Computed values

Q: What does r2SCAN shifted to the HSE06 gap give for Tl2ReF6 (P-3m1)?
A: The static refractive index n(0) is 1.76, the electronic contribution to the dielectric constant is 3.10, the 589 nm refractive index is 1.79, the long-wavelength birefringence is 0.031, the birefringence at a wavelength of 589 nm is 0.033 and the Abbe value is 43.

Q: What does r2SCAN shifted to the HSE06 gap give for magnesium arsenide (MgAs4) (P41212)?
A: The static refractive index n(0) is 3.33, the electronic contribution to the dielectric constant is 11.1, the 589 nm refractive index is 4.02, the long-wavelength birefringence is 0.160, the birefringence at a wavelength of 589 nm is 0.112 and the direct absorption edge (α = 1 μm⁻¹) is 1.63 eV.